Computed values

[HSE06 hybrid DFT] Ba2YbSeO6 (space group Fm-3m): calculated band gap = 1.96 eV
[HSE06 hybrid DFT] V4SiTe4S4 (space group F-43m): calculated band gap = 0.89 eV